1. Rb4P2Se9 in C2/c, no. 15: r²SCAN+rVV10 G 8.2 GPa, modulus of elasticity 21.0 GPa, Poisson's ratio 0.28, density 3.86 g/cc, bulk modulus B 16.2 GPa, universal elastic anisotropy (A_U) 0.50
2. ordered InP0.5As0.5 in P3m1, no. 156, under biaxial strain of -2.4% in the (0001) plane: DFT (r2SCAN) strain energy per atom 13.72 meV per atom, average in-plane stress (tensile positive) -3.490 GPa
3. ζ-Fe2N-type Mo2C(110)–Sr(111) interface: r²SCAN+rVV10 work of separation 2.23 J/m^2, contact angle 0 degrees, vertical distance across the interface 2.10 Å
4. GeSbTe3, arsenic dopant on a germanium site (As_Ge) in a sheet, with 14.3% arsenic: HLE17 (remark: doubtful: the run may have ended in a false, metastable or unconverged electronic or spin state) electronic density of states near the Fermi level (within about 0.4 eV) 0.595 states/eV per atom
5. V2GeC in P6_3/mmc, no. 194, neutral germanium vacancy (Vac_Ge), Ge-rich conditions: DFT (r2SCAN) formation energy before relaxation 1.34 eV, change in net magnetisation 0.0 Bohr magnetons
6. ammonium beryllium phosphate in Pna2_1, no. 33, p-type conduction: r²SCAN+SOC thermopower S with 1e+18 carriers/cm³ at 600 K 764 μV K⁻¹, thermopower S with 1e+19 carriers/cm³ at 600 K 566 μV K⁻¹, thermopower S with 1e+20 carriers/cm³ at 600 K 368 μV K⁻¹, thermopower S with 1e+21 carriers/cm³ at 600 K 174 μV K⁻¹
7. Ta4NiP in I422: DFT (r2SCAN) resistivity–mean free path product along the worst axis 26.2 ×10⁻¹⁶ Ω m²
8. WFeGe in F-43m, temperature: 300: DFT (r2SCAN) phonon thermal conductivity κ_ph in the direction where it is highest, from the Boltzmann equation with r2SCAN at 300 K 33.81 W m-1 K-1, average lattice thermal conductivity κ_L at 300 K without isotope scattering (Boltzmann transport equation, r2SCAN) 35.43 W m-1 K-1, relative weight of four-phonon processes in the scattering of heat-conducting phonons at 300 K (r2SCAN Boltzmann transport) 2.0 %, thermal-conductivity-weighted median phonon mean free path at 300 K from r2SCAN BTE calculations 114.9 nm, a-axis lattice thermal conductivity at 300 K (r2SCAN, phonon BTE) 33.81 W m-1 K-1, lattice thermal conductivity along the b axis at 300 K (BTE, r2SCAN) 33.81 W m-1 K-1
9. TiNiGa on Ge(001): DFT (r2SCAN) interface energy E_int 0.90 J/m^2
10. (10-10) hexagonal perovskite Ba5Ta4O15 surface, half a plane of O termination above Ba2TaO2: DFT (r2SCAN) outward shift δz of outer O atoms with respect to mid-slab 0.36 Å
11. Na2Ba2UO2S4 in P-1, no. 2: hybrid DFT (HSE06) electronic part of the relative permittivity (ε_el) 4.41, refractive index 2.10, Δn 0.256, reflectivity below the band gap 0.126, electronic polarisability 32.7 Å³ per formula unit
12. ordered Li2Se0.5S0.5 in I4_1/amd, no. 141: DFT (r2SCAN) Li–S nearest-neighbor distance 2.49 Å, Li–Se nearest-neighbor distance 2.56 Å
13. Mg5TiAu6 in Immm: DFT (r2SCAN) magnetic moment per atom 0.04 μ_B/atom
14. CaHfGe2O7 in C2, no. 5: DFT (r2SCAN) Fröhlich α (electrons) 2.81, binding energy of the electron polaron 147 meV, electron polaron effective mass 0.83 m_e, hole Fröhlich coupling constant 6.82, average energy of the polar longitudinal-optic modes 50 meV
15. silver tetrachloroaurate in C2/c, no. 15, chlorine vacancy (V_Cl), Wyckoff site 8f, x = 0.14, y = 0.32, z = 0.65, chemical potentials fixed by the decomposition phases: r²SCAN+rVV10 with HSE06 band edges formation energy (charge 0, Fermi level at VBM) 1.15 eV, formation energy (charge -1, Fermi level at VBM) 2.68 eV
16. CaAl2 in Imma, no. 74: DFT (r2SCAN) mean imaginary part of the interband dielectric function from 800 to 2500 nm 28